HfTi5Mn4 in P4/mmm, no. 123 was studied in DFT-r2SCAN, where its worst-axis ρ0λ equals 31.8 ×10⁻¹⁶ Ω m² and its degree of transport spin polarisation equals -23 %.
Ba2Sb in Cmcm was studied in r2SCAN+rVV10, where its worst-axis ρ0λ equals 136 ×10⁻¹⁶ Ω m² and its degree of transport spin polarisation equals 20 %.
MoRuRhIr in Pmmm, no. 47 was studied in DFT-r2SCAN, where its worst-axis ρ0λ equals 9.24 ×10⁻¹⁶ Ω m².
Sc6MnZn5 in Immm, no. 71 was studied in DFT-r2SCAN, where its worst-axis ρ0λ equals 18.2 ×10⁻¹⁶ Ω m² and its degree of transport spin polarisation equals 51 %.